Compound, Space group, Method, Remark, Result
DyPd5Ga, P4/mmm, r²SCAN, -, unit-cell volume (Z = 1) 117.2 Å³; volume per atom 16.75 Å³
1T-silicon ditelluride, -, rev-vdW-DF2, -, unit-cell volume 82.92 Å³; number of atoms in the cell 3
alpha-tungsten trioxide, P4/ncc, PET-OMAD-S (machine-learned potential), -, unit-cell volume 219.1 Å³; number of formula units Z 4; volume per atom 13.69 Å³
TaCuZn₂, Cmmm, BEEF-vdW, -, unit-cell volume (8 atoms) 118.7 Å³
Mg₈Ta₃NbO₁₈, P3, MACE-MPA-0 (machine-learned potential), -, unit-cell volume 336.2 Å³; number of atoms in the cell 30
BeHgMgTe₃, Imm2, HSE06, -, unit-cell volume 361.3 Å³; number of formula units Z 2; volume per atom 30.11 Å³
BaVCoP₂, I4̄m2, r²SCAN, -, unit-cell volume 192.8 Å³; number of formula units Z 2; volume per atom 19.28 Å³
Fe₂CuAlC, P4/mmm, HSE06, doubtful, unit-cell volume (5 atoms) 57.94 Å³